Computed values

[HSE06] SrSnN2 [P6_3/mmc, no. 194]: calculated least direct gap = 2.07 eV